cerium (Ce) (space group P6$_3$/mmc) by PET-OMat-S (machine-learned potential) => unit cell volume (2 atoms) 53.60 Å³
KRbLiVTe$_4$ (space group I$\bar{4}$) by PET-MAD-S 1.6+D3(BJ) (machine-learned potential) => cell volume V (16 atoms) 576.3 Å³
zinc rhodium oxide spinel by r²SCAN => unit cell volume (Z = 8) 619.4 Å³, volume per atom 11.06 Å³
TiZr (space group Pmma) by r²SCAN (remark: doubtful: it relaxed to a cell whose proportions differ from the given one's by over 8%) => unit-cell volume 81.51 Å³, number of formula units Z 2
InGa3Al2P2As4 (space group P1) by PET-MAD-S 1.6 (machine-learned potential) => volume of the unit cell (Z = 1) 274.1 Å³, volume per atom 22.85 Å³
Ti$_2$VCoZnSi (space group Cmcm) by r²SCAN => unit cell volume 2002 Å³, number of atoms in the cell 144
Ti$_3$Mo (space group Imma) by EAM (force field) (remark: doubtful) => unit cell volume (Z = 4) 273.3 Å³
Hf$_3$ZrS$_2$Se$_6$ (space group P3m1) by r2SCAN+D3(BJ) => volume of the conventional unit cell (12 atoms) 293.7 Å³, volume per atom 24.48 Å³
indium (In) (space group Im$\bar{3}$m) by GGA-PBEsol => conventional cell volume 51.57 Å³, number of atoms in the cell 2
cubic perovskite LaCuO$_3$ by r²SCAN => unit cell volume 56.74 Å³, number of atoms in the cell 5
fluorite-type PtGa2 (space group Fm-3m) by r²SCAN => unit cell volume 209.2 Å³, number of atoms in the cell 12
lanthanum niobate (LaNbO$_4$) (space group Cmc2$_1$) by HSE => unit cell volume (Z = 4) 326.8 Å³, volume per atom 13.62 Å³
Nb$_4$Cu$_3$ (space group P6/mmm) by GGA-PBEsol => volume of the conventional unit cell (7 atoms) 104.1 Å³
CsRh$_4$Zn$_2$Si$_2$ (space group P4/mmm) by r²SCAN => unit-cell volume (Z = 1) 175.2 Å³
C$_{18}$H$_{30}$N$_{12}$NiO$_8$S$_6$ (space group P$\bar{1}$) by r2SCAN+rVV10 => unit-cell volume 742.5 Å³, number of formula units Z 1
TbMg (space group Pm-3m) by r²SCAN => volume of the conventional unit cell (2 atoms) 54.98 Å³
W3Re2B4C3 (space group P3m1) by r²SCAN => volume of the conventional unit cell (24 atoms) 234.0 Å³
Na$_2$SrHgSb$_2$ (space group Pmc2$_1$) by r2SCAN+rVV10 => cell volume 347.4 Å³, number of formula units Z 2
Mg$_6$LaSc (space group P4/mmm) by DFT-LDA => conventional cell volume (8 atoms) 184.3 Å³
GeSi$_3$ (space group Pmm2) by DFT-LDA => conventional cell volume (8 atoms) 160.4 Å³
Ga2NP (space group Amm2) by vdW-DF-C09 (remark: doubtful: it relaxed to a cell whose proportions differ from the given one's by over 8%) => unit cell volume 128.1 Å³, number of formula units Z 2
SnSi$_2$O$_6$ (space group C2) by SevenNet-0 (machine-learned potential) => unit cell volume (18 atoms) 270.0 Å³
Li$_2$Zn$_2$AsP (space group P$\bar{4}$m2) by PBEsol+D3 => unit cell volume 94.50 Å³, number of formula units Z 1, volume per atom 15.75 Å³
MnCo$_5$Zn$_2$ (space group I4/mmm) by SevenNet-l3i5 (machine-learned potential) => unit-cell volume 186.8 Å³, number of atoms in the cell 16, volume per atom 11.68 Å³